the study of adsorption in HSE06+D4 (starting from r²SCAN's structures) gives the (112) surface of AgBiF4 [I41/amd] (slab: large) an adsorption energy of CO by HSE06+D4 of -0.52 eV.